compound	symmetry	functional	elastic shear modulus [GPa]	tensile modulus [GPa]
beryllium hafnium telluride BeHfTe	Cmcm	DFT (r2SCAN)	30	72